Computed values

r2SCAN meta-GGA run on Ni2PdBi4 (space group C2/m) (remark: metallic, and in good metals electrons carry most of the heat) finished: B/G ratio = 2.29, speed of sound (longitudinal) = 3.14 km/s, transverse elastic wave velocity vt = 1.65 km/s, average sound velocity = 1.85 km/s, characteristic Debye temperature Θ = 194 K, κL,min = 0.44 W/m·K
r2SCAN meta-GGA run on AuLa2Ca (space group Cmcm, orthorhombic) (remark: metallic, and in good metals electrons carry most of the heat) finished: B/G ratio = 2.33, speed of sound (longitudinal) = 2.73 km/s, transverse elastic wave velocity vt = 1.43 km/s, average sound velocity = 1.59 km/s, characteristic Debye temperature Θ = 148 K, κL,min = 0.30 W/m·K
r2SCAN meta-GGA run on NbHf2C3 (space group Immm, orthorhombic) (remark: metallic, and in good metals electrons carry most of the heat) finished: B/G ratio = 1.30, speed of sound (longitudinal) = 6.99 km/s, transverse elastic wave velocity vt = 4.31 km/s, average sound velocity = 4.75 km/s, characteristic Debye temperature Θ = 618 K, κL,min = 1.7 W/m·K
r2SCAN meta-GGA run on Mn4ZnSe8 (space group F-43m, cubic) (remark: metallic, and in good metals electrons carry most of the heat) finished: B/G ratio = 2.17, speed of sound (longitudinal) = 3.91 km/s, transverse elastic wave velocity vt = 2.09 km/s, average sound velocity = 2.33 km/s, characteristic Debye temperature Θ = 249 K, κL,min = 0.58 W/m·K